Simulation summary

Within HSE06, with r2SCAN's spin-orbit correction, Pb2MgUO6 in No. 14 is found to have a calculated photodiode Eg of 2.59 eV. Within HSE06, with r2SCAN's spin-orbit correction, Hg3HfS2Cl6 in No. 14 is found to have a calculated photodiode Eg of 4.03 eV. YBiSe3 in No. 160 (wavelength: 850, thickness: 1500, diameter: 30, bias: 3, gap: HSE06, bands: hse06, hole mobility: 10, shift: 0.45) was studied in HSE06, with r2SCAN's spin-orbit correction and a shift set by hand (remark: with an input set by hand), where its calculated photodiode Eg equals 1.21 eV.